Ga2AlAs2Sb (I-4m2, #119) / PET-MAD-S 1.6 (machine-learned potential) / conventional cell volume: 297.4 Å³ / number of formula units Z: 2
Ni2CdZn2Se5 (I-4m2, #119) / PET-OMat-S (machine-learned potential) / volume of the unit cell: 454.3 Å³ / number of atoms in the cell: 20
ScPt6Zn (P4/mmm, #123) / r2SCAN+SOC / volume of the conventional unit cell (8 atoms): 121.7 Å³ / volume per atom: 15.22 Å³
zirconium triselenide (P21/m, #11) / vdW-DF-cx / cell volume: 186.4 Å³ / number of formula units Z: 2 / volume per atom: 23.30 Å³
HfSnS4 (P-4m2, #115) / PBE / conventional cell volume (6 atoms): 131.6 Å³ / volume per atom: 21.93 Å³
Ta3BC2 (Pmmm, #47) / r2SCAN / unit cell volume (Z = 4): 269.3 Å³
disilicon dinitride oxide (Cmc21, #36) / LDA / conventional cell volume (Z = 4): 234.8 Å³
ZrNiCdAl (P-6m2, #187) / r2SCAN+rVV10 / cell volume V (Z = 2): 136.4 Å³
rutile NbO2 (P42/mnm) / PBE / volume of the unit cell (Z = 2): 71.39 Å³
TaSi (C2/c, #15) / r2SCAN / cell volume (152 atoms): 2342 Å³ / volume per atom: 15.41 Å³
Li4Sc7Zr10N19 (P-3m1) / r2SCAN / volume of the conventional unit cell (40 atoms): 454.8 Å³
Zr2Pt6B (Fm-3m) / PBEsol / cell volume V: 553.9 Å³ / number of atoms in the cell: 36 / volume per atom: 15.39 Å³
Li2RaSiS4 (I-42m, #121) / r2SCAN / cell volume: 367.5 Å³ / number of formula units Z: 2
Rb2AuH (Fm-3m, #225) / r2SCAN / cell volume: 504.0 Å³ / number of atoms in the cell: 16
LiRuSn4 (I4/mcm) / PBE / unit cell volume: 509.0 Å³ / number of formula units Z: 4
zinc-blende gallium nitride (F-43m, #216) / GFN1-xTB (tight binding) / unit-cell volume (8 atoms): 103.3 Å³ / volume per atom: 12.91 Å³